Simulation summary

According to r2SCAN+rVV10, MgCN2 [No. 166] has a unit cell volume (hexagonal axes) of 128.3 Å³ and a number of formula units Z of 3.
At the optB86b-vdW level, TaW2MoSi8 [Cmmm] shows a unit cell volume (24 atoms) of 332.1 Å³.